Simulation summary

lithium thallium cerium sulfide (LiTl3Ce2S6) (C2/m) by r2SCAN+rVV10 → valence-band separation E_v1 − E_v2 0.37 eV
C13H10N2O4 (P-1) by r2SCAN+rVV10 → valence-band separation E_v1 − E_v2 0.15 eV